Computed values

| Formula | Symmetry | Functional | Remark | Result |
|---|---|---|---|---|
| PbS2 (lead disulfide) | I4/mcm | r2SCAN+rVV10 | - | unit cell volume (Z = 4) 280.9 Å³ |
| PdSn3 | Pmmn | PET-OMat-S (machine-learned potential) | doubtful: it relaxed to a cell whose proportions differ from the given one's by over 8% | unit cell volume 193.7 Å³; number of atoms in the cell 8 |